DFT results

Formula & Space group & Case & Method & Remark & Result \\
\hline
ZrInBi & P4/nmm & - & r²SCAN+rVV10 & - & 400–700 nm absorption cross section per volume of a sphere in water in the small-particle limit 11 μm²/μm³; 700–1350 nm absorption cross section per volume of a sphere in water in the small-particle limit 3.1 μm²/μm³ \\
amorphous Ge₃₃.₃₃O₆₆.₆₇ & - & lanthanum atom occupying a germanium site (La_Ge), mean over sites & HSE06 hybrid DFT & this method missed its lab check; a learned potential made the glass & 0 → -1 charge transition level above the valence band top, atoms fixed in the relaxed structure of charge state 0 4.47 eV; energy separation from the vertical 0 → -1 level up to the conduction band edge 0.77 eV; -1 → 0 charge transition level above the valence band top, atoms fixed in the relaxed structure of charge state -1 0.80 eV; energy separation from the vertical -1 → 0 level up to the conduction band edge 4.43 eV \\
Ti₃VGe₂C₂ & P3m1 & - & r2SCAN meta-GGA & - & imaginary part of the interband dielectric function at 3 eV 15; imaginary part of the interband dielectric function at 5 eV 13 \\
Fr₂AmO₃ & Cmc2₁ & - & HSE06 hybrid DFT & - & theoretical minimum vertical gap between the valence and conduction bands 2.05 eV \\
corundum-type Al₂O₃(0001)–Rh(001) interface & - & - & r²SCAN+rVV10 with HSE06 band edges & - & E_c − E_F at the interface 5.48 eV \\
Rb3NaAg2Sb2 & Pm & - & r²SCAN+rVV10 shifted to the HSE06 gap & - & n_∞ 2.71; ion-clamped dielectric constant 7.36; RI at 589 nm 3.72; Δn (long-wavelength limit) 0.449; birefringence at 589 nm 1.226; direct optical absorption onset E_onset at 1 μm⁻¹ 1.91 eV \\
HfNb₂In & Imm2 & - & r2SCAN meta-GGA & - & Hf 5d partial density of states at the Fermi level per eV per Hf atom 1.14; Nb 4d partial density of states at the Fermi level per eV per Nb atom 1.10; In 5s partial density of states at the Fermi level per eV per In atom 0.041; In 5p partial density of states at the Fermi level per eV per In atom 0.34 \\
LaPtAl3 & I4mm & - & DFT-LDA & - & V/N 19.7 Å³ per atom \\